First-principles data

At the DFT (r2SCAN) level, MgCdS$_2$ [I4$_1$/amd] shows a r.m.s. amplitude of thermal vibration of Mg along the c-axis at T = 298 K of 0.097 Å, a u$_{rms}$ of Mg perpendicular to c at 298 K of 0.109 Å, a r.m.s. amplitude of thermal vibration of Cd along the c-axis at T = 298 K of 0.109 Å, a u$_{rms}$ of Cd perpendicular to c at 298 K of 0.095 Å, a r.m.s. amplitude of thermal vibration of S along the c-axis at T = 298 K of 0.091 Å and a u$_{rms}$ of S perpendicular to c at 298 K of 0.092 Å. According to r2SCAN+rVV10, MgH$_4$S$_2$I$_2$ [Cmm2] has an rms vibrational amplitude of S in the a direction at 298 K of 0.163 Å, a r.m.s. amplitude of vibration of sulfur parallel to the b axis at 298 K of 0.175 Å, a r.m.s. amplitude of thermal vibration of S along the c-axis at T = 298 K of 0.185 Å, an rms vibrational amplitude of I in the a direction at 298 K of 0.191 Å, a r.m.s. amplitude of vibration of iodine parallel to the b axis at 298 K of 0.141 Å and a r.m.s. amplitude of thermal vibration of I along the c-axis at T = 298 K of 0.136 Å. At the r2SCAN+U level, Mg3Fe2O7 [Cmc21] shows an rms vibrational amplitude of O in the a direction at 298 K of 0.078 Å, a r.m.s. amplitude of vibration of oxygen parallel to the b axis at 298 K of 0.075 Å and a r.m.s. amplitude of thermal vibration of O along the c-axis at T = 298 K of 0.078 Å. At the r2SCAN+U level, Sr$_2$Ni(SeO$_3$)$_2$Cl$_2$ [P2$_1$/c] shows an rms vibrational amplitude of Se in the a direction at 298 K of 0.081 Å, a r.m.s. amplitude of vibration of selenium parallel to the b axis at 298 K of 0.095 Å, a r.m.s. amplitude of thermal vibration of Se along the c-axis at T = 298 K of 0.087 Å, an rms vibrational amplitude of Cl in the a direction at 298 K of 0.126 Å, a r.m.s. amplitude of vibration of chlorine parallel to the b axis at 298 K of 0.110 Å and a r.m.s. amplitude of thermal vibration of Cl along the c-axis at T = 298 K of 0.119 Å. According to DFT (r2SCAN), CaO$_2$ [C2/c] has an rms vibrational amplitude of Ca in the a direction at 298 K of 0.080 Å, a r.m.s. amplitude of vibration of calcium parallel to the b axis at 298 K of 0.076 Å, a r.m.s. amplitude of thermal vibration of Ca along the c-axis at T = 298 K of 0.078 Å, an rms vibrational amplitude of O in the a direction at 298 K of 0.082 Å, a r.m.s. amplitude of vibration of oxygen parallel to the b axis at 298 K of 0.087 Å and a r.m.s. amplitude of thermal vibration of O along the c-axis at T = 298 K of 0.088 Å. At the r2SCAN+rVV10 level, CsFeS$_2$ [Immm] shows an rms vibrational amplitude of S in the a direction at 298 K of 0.131 Å, a r.m.s. amplitude of vibration of sulfur parallel to the b axis at 298 K of 0.153 Å and a r.m.s. amplitude of thermal vibration of S along the c-axis at T = 298 K of 0.185 Å. At the DFT (r2SCAN) level, Pr$_2$ZrS$_5$ [Pnma] shows an rms vibrational amplitude of Pr in the a direction at 298 K of 0.087 Å, a r.m.s. amplitude of vibration of praseodymium parallel to the b axis at 298 K of 0.073 Å, a r.m.s. amplitude of thermal vibration of Pr along the c-axis at T = 298 K of 0.083 Å, an rms vibrational amplitude of Zr in the a direction at 298 K of 0.078 Å, a r.m.s. amplitude of vibration of zirconium parallel to the b axis at 298 K of 0.077 Å and a r.m.s. amplitude of thermal vibration of Zr along the c-axis at T = 298 K of 0.074 Å. According to DFT (r2SCAN), Sr2ZnZrS5 [Cmc21] has an rms vibrational amplitude of Sr in the a direction at 298 K of 0.088 Å, a r.m.s. amplitude of vibration of strontium parallel to the b axis at 298 K of 0.113 Å, a r.m.s. amplitude of thermal vibration of Sr along the c-axis at T = 298 K of 0.125 Å, an rms vibrational amplitude of Zn in the a direction at 298 K of 0.103 Å, a r.m.s. amplitude of vibration of zinc parallel to the b axis at 298 K of 0.145 Å and a r.m.s. amplitude of thermal vibration of Zn along the c-axis at T = 298 K of 0.114 Å.